First-principles data

When ordered Sn0.1Ge0.9 [I-4] is calculated with r²SCAN, the net magnetic moment is 0.00 μB/atom.
When Co2 Sn1 Ti2 [Cmmm] is calculated with r²SCAN, the net magnetic moment is 0.00 μB/atom.